{"formula": "AgNbF₆", "sg": "C2/m, monoclinic", "xc": "DFT (r2SCAN)", "unit cell volume (Z = 2) [Å³]": 260.3}
{"formula": "ZrRu₂Be", "sg": "Fm-3m, cubic", "xc": "DFT (LDA)", "volume of the unit cell (Z = 4) [Å³]": 217.9}
{"formula": "Al", "sg": "Fm-3m, cubic", "xc": "EAM (force field)", "unit cell volume (4 atoms) [Å³]": 65.55}
{"formula": "W₃VC₄", "sg": "Amm2, orthorhombic", "xc": "PET-MAD-S 1.6 (machine-learned potential)", "unit cell volume (16 atoms) [Å³]": 163.1}
{"formula": "GaSnSbSe5", "sg": "P21/m", "xc": "r²SCAN+rVV10", "unit-cell volume [Å³]": 1701, "number of atoms in the cell": 64}
{"formula": "KNbSiO₅", "sg": "Imm2, orthorhombic", "xc": "DFT (r2SCAN)", "cell volume [Å³]": 908.8, "number of atoms in the cell": 64, "volume per atom [Å³]": 14.20}
{"formula": "Sr₃CoVO₇", "sg": "Aea2, orthorhombic", "xc": "PBE+U", "conventional cell volume (Z = 4) [Å³]": 628.3}
{"formula": "RbLiO", "sg": "P4/nmm, tetragonal", "xc": "hybrid DFT (HSE06)", "cell volume V (6 atoms) [Å³]": 102.2}
{"formula": "Pb₃Hg₅Te₈", "sg": "P3m1, trigonal", "xc": "DFT-PBEsol", "conventional cell volume (Z = 1) [Å³]": 613.9}
{"formula": "Mg₁₅In", "sg": "P-6m2, hexagonal", "xc": "DFT (r2SCAN)", "cell volume [Å³]": 360.2, "number of formula units Z": 1, "volume per atom [Å³]": 22.51}
{"formula": "Sr₂SnPbO₆", "sg": "Fm-3m, cubic", "xc": "DFT-PBE", "volume of the unit cell (Z = 4) [Å³]": 590.4}
{"formula": "Pt₂Se₃", "sg": "R-3m, rhombohedral", "xc": "vdW-DF-cx", "unit-cell volume (hexagonal axes, 30 atoms) [Å³]": 590.7}
{"formula": "Ru₂Ir₄CoCu", "sg": "C222, orthorhombic", "xc": "hybrid DFT (HSE06)", "remark": "doubtful", "unit cell volume (16 atoms) [Å³]": 215.0}
{"formula": "PbS2", "sg": "Pnnm", "xc": "DFT (r2SCAN)", "unit cell volume [Å³]": 168.9, "number of atoms in the cell": 6, "volume per atom [Å³]": 28.14}
{"formula": "Sn₃C₂Si₃", "sg": "P3m1, trigonal", "xc": "PET-OMat-S (machine-learned potential)", "volume of the conventional unit cell [Å³]": 148.0, "number of atoms in the cell": 8}
{"formula": "CoRu₆Al", "sg": "P4/mmm, tetragonal", "xc": "DFT (r2SCAN)", "volume of the conventional unit cell (8 atoms) [Å³]": 106.4}
{"formula": "CdInSnBr5", "sg": "C2/c", "xc": "r²SCAN+rVV10", "conventional cell volume (Z = 4) [Å³]": 1123}
{"formula": "Dy₃Au₄Zn₂", "sg": "Pnma, orthorhombic", "xc": "r²SCAN+rVV10", "cell volume V (36 atoms) [Å³]": 723.6}
{"formula": "FeNiO₂", "sg": "R-3m, rhombohedral", "xc": "PET-OMat-S (machine-learned potential)", "volume of the conventional unit cell (hexagonal axes, 12 atoms) [Å³]": 120.1}
{"formula": "Nb₈Pb", "sg": "I4/mmm, tetragonal", "xc": "DFT-PBEsol", "volume of the unit cell [Å³]": 328.2, "number of formula units Z": 2}
{"formula": "KGaSe₂", "sg": "I-42d, tetragonal", "xc": "DFT (r2SCAN)", "unit cell volume (16 atoms) [Å³]": 461.6, "volume per atom [Å³]": 28.85}
{"formula": "Pb₂ZnCoGe₂O₈", "sg": "P3, trigonal", "xc": "r²SCAN+U", "cell volume V (42 atoms) [Å³]": 641.8, "volume per atom [Å³]": 15.28}
{"formula": "A-type Y2O3", "sg": "P-3m1", "xc": "DFT (r2SCAN)", "cell volume V [Å³]": 67.71, "number of formula units Z": 1}
{"formula": "PbSrF4", "sg": "R-3m", "xc": "DFT-PBEsol", "remark": "doubtful", "conventional cell volume (hexagonal axes, Z = 3) [Å³]": 297.4}